Computed values

In₂Ag₂Se₃S [Pm, No. 6] was studied in PBEsol, where its volume of the unit cell (8 atoms) equals 212.9 Å³.
Ga₃Ca₅ [I4/mcm, No. 140] was studied in PBE, where its cell volume equals 943.0 Å³ and its number of atoms in the cell equals 32.
Within r²SCAN, HgLi5 [P-6m2] is found to have a volume of the conventional unit cell of 124.3 Å³ and a number of atoms in the cell of 6.
cubic InN was studied in r²SCAN+D4, where its unit cell volume (8 atoms) equals 124.4 Å³.
InAu₂Pd [P4/mmm, No. 123] was studied in LAK, where its volume of the unit cell (Z = 1) equals 76.02 Å³.
Ta₂Zn₂LiF₁₅ [P3c1, No. 158] was studied in r²SCAN, where its volume of the unit cell equals 509.6 Å³, its number of atoms in the cell equals 40 and its volume per atom equals 12.74 Å³.
Within MS-B86bl, NiCu2 [P-3m1] is found to have a conventional cell volume (Z = 1) of 33.12 Å³ and a volume per atom of 11.04 Å³.
Within SevenNet-0 (machine-learned potential), Ba2CaF6 [Immm] is found to have a unit cell volume of 330.9 Å³ and a number of atoms in the cell of 18.
Within r²SCAN, WReOs2B2 [P3m1] is found to have a unit cell volume of 71.82 Å³ and a number of formula units Z of 1.
Within rev-vdW-DF2, ReSeTe [P6̄m2, No. 187] is found to have a unit cell volume (Z = 2) of 136.7 Å³ and a volume per atom of 22.78 Å³.
Within HSE06, SrH₂F₄ [Fddd, No. 70] is found to have a unit cell volume (Z = 8) of 706.1 Å³.
Within HSE06, Ga₃AlSe₄ [C2, No. 5] is found to have a volume of the conventional unit cell of 387.2 Å³, a number of formula units Z of 2 and a volume per atom of 24.20 Å³.